Calculated properties

- TaTi<sub>2</sub>O<sub>6</sub> (001) (space group P4<sub>2</sub>/mnm), 4.5 Å thick layer: PBEsol+DMFT electronic heat capacity coefficient γ 21.159 mJ/(mol K²)
- ZnCoB (space group P4/nmm): PBEsol+DMFT electronic heat capacity coefficient γ 1.674 mJ/(mol K²)
- CoAuCu<sub>4</sub> (space group Pmmm): PBEsol+DMFT electronic heat capacity coefficient γ 56.130 mJ/(mol K²)
- TaTi<sub>2</sub>SiC<sub>4</sub> (space group P3m1): PBEsol+DMFT electronic heat capacity coefficient γ 6.264 mJ/(mol K²)